First-principles data

Task: estimate the MACE-MPA-0 (machine-learned potential) result for Ag3Au2Sn (space group C2).
Answer: volume of the conventional unit cell (12 atoms) 227.1 Å³